First-principles data

[r2SCAN] La3Mg7Sn4 (C2/m): color coordinate L* = 78, CIELAB a* (+ red, − green) = 1, b* = -1, CIELAB chroma C* = 1
[r2SCAN] cubic Sc2OsIr (#225): color coordinate L* = 73, CIELAB a* (+ red, − green) = 4, b* = 5, CIELAB chroma C* = 7
[r2SCAN] orthorhombic YRuB2 (#62): color coordinate L* = 76, CIELAB a* (+ red, − green) = 1, b* = 9, CIELAB chroma C* = 9
[r2SCAN] SrRhAs (I41md): color coordinate L* = 75, CIELAB a* (+ red, − green) = -1, b* = 2, CIELAB chroma C* = 2
[r2SCAN] Ta2PtGa3 (P63/mmc): color coordinate L* = 75, CIELAB a* (+ red, − green) = -1, b* = -2, CIELAB chroma C* = 2
[r2SCAN] orthorhombic LaMgNiCd (#36): color coordinate L* = 82, CIELAB a* (+ red, − green) = -3, b* = 1, CIELAB chroma C* = 3
[r2SCAN] tetragonal BaIrAgGa2 (#123): color coordinate L* = 69, CIELAB a* (+ red, − green) = 1, b* = -4, CIELAB chroma C* = 4
[r2SCAN] monoclinic Ti5TaC5 (#12): color coordinate L* = 73, CIELAB a* (+ red, − green) = 3, b* = 3, CIELAB chroma C* = 4
[r2SCAN] monoclinic CaMgCuGa (#12): color coordinate L* = 84, CIELAB a* (+ red, − green) = 0.00, b* = 4, CIELAB chroma C* = 5
[r2SCAN] monoclinic La2Ni2Ga3 (#12): color coordinate L* = 79, CIELAB a* (+ red, − green) = -1, b* = 5, CIELAB chroma C* = 5
[r2SCAN] Sc2Pt4GeSi (Amm2): color coordinate L* = 76, CIELAB a* (+ red, − green) = 0.00, b* = -2, CIELAB chroma C* = 2
[r2SCAN] rhombohedral Sc4Ru2GaSn (#166): color coordinate L* = 71, CIELAB a* (+ red, − green) = -2, b* = -4, CIELAB chroma C* = 4